Computed values

Formula & Space group & System & Functional & Result \\
\hline
CaCrO4 & Cmcm & - & hybrid DFT (HSE06) & calculated electronic band gap 3.68 eV \\
BaZn₂(AsO₄)₂ & R3̄ & temp. 600 K & DFT (r2SCAN) & Λ_median of heat-carrying phonons 5.7 nm; thermal-conductivity-weighted median phonon group velocity 2.4 km s⁻¹; median τ_ph (heat carriers) 2.4 ps \\
KScSe₄ & P4/nbm & - & r2SCAN+rVV10 & E_hull 28 meV/atom; E_coh 3.89 eV per atom; mass density 4.49 g/cm³ \\
La₂Nd₂O₄Se₃ & Amm2 & - & DFT (r2SCAN) & volume per atom 20.6 Å³ per atom \\
Cr2TaNbC4 & R3m & R3m order with 30% unlike pairs & DFT (r2SCAN) & formation energy -0.32 eV per atom \\
SnO (tin monoxide) & Pmn2₁ & N-for-O substitution (N_O) & r2SCAN+rVV10 with HSE06 band edges & N_unpaired (q = 0) 1; N_unpaired (q = -1) 0.00 \\
HfZrO₄ (HZO) & Cmmm & La-for-Zr substitution (La_Zr) & r2SCAN with HSE06 band edges & photoluminescence linewidth at 300 K for recombination of a conduction-band electron with the defect in charge state 0 0.70 eV \\
1T-HfS2 & P-3m1 & Zr on Hf's site, in the growth that favours it most & r2SCAN+rVV10 with HSE06 band edges & defect formation energy at mid-gap 0.04 eV \\
ZrTaB₃ & Cmcm & - & DFT (r2SCAN) & incompressibility 268 GPa \\
Cu₃VO₄ (copper(I) vanadate) & I4̄2m & - & DFT (r2SCAN) & V-site V_zz 0.28 ×10²¹ V/m²; asymmetry parameter of the electric field gradient at V 0.00; unsigned quadrupole coupling constant (QCC) of V 0.355 MHz; maximum vanadium nuclear quadrupole resonance (NQR) frequency 0.076 MHz; O-site V_zz 0.192 ×10²¹ V/m²; asymmetry parameter of the electric field gradient at O 0.20 \\
Ba₃SrMg₄ & P4/mmm & - & DFT (r2SCAN) & incompressibility 17 GPa \\
V₂ZnC & R3m & - & DFT (r2SCAN) & incompressibility 173 GPa \\
GeSb2Te4 & R3m & - & r2SCAN+rVV10 & softest optical mode frequency at q = 0 (negative if unstable) 35.36 cm⁻¹ \\
Sc₂Co₄Ga₃ & C2/m & - & DFT (r2SCAN) & density of states at the Fermi energy 0.29 per eV per atom \\
Fe₃SnGe₂ & P6/mmm & - & DFT (r2SCAN) & volume per atom 15.7 Å³ per atom \\
In₃AlN₄ & Cm & - & DFT (r2SCAN) & G 67.8 GPa; elastic modulus (E) 177 GPa; Poisson's ratio σ 0.31; mass density 6.26 g/cm³; bulk modulus (K) 154 GPa; universal anisotropy index A^U 0.10 \\